compound	symmetry	method	result
Sr4Ga2SiGeN2	Pm	PBEsol	unit cell volume 226.4 Å³; number of atoms in the cell 10
CdLaAuGa	F-43m	MS-PBEl	unit cell volume 360.2 Å³; number of formula units Z 4; volume per atom 22.52 Å³